Computed values

[GGA-PBEsol] LaNiGa [#12]: lowest zone-centre optic mode frequency (negative when imaginary) = 74.97 1/cm, electron-phonon mass enhancement parameter λ = 0.518, average distance an electron travels between collisions at 300 K = 4.121 nm